First-principles data

We ran r2SCAN+U on the (110) surface of SrMnGe2O6 [C2/c] and found that its ΔE_H* (anion site) is 0.51 eV.